DFT results

[rev-vdW-DF2] NiCoN2Cl2 [Amm2, #38] (remark: not the ground state): volume of the unit cell = 166.9 Å³, number of formula units Z = 2